Computed values

* Hf2Ga3 (Fdd2), dilute Cu solute: r2SCAN (remark: it replaces Ga; with a chemical potential of -0.39 eV for the replaced atom) solution enthalpy referenced to the pure solute element 0.15 eV
* Sc5S6 (C2/m, no. 12), dilute Zr substituting for Sc (ZrSc): r2SCAN (remark: with a chemical potential of -2.12 eV for the replaced atom) solution enthalpy referenced to the pure solute element -1.18 eV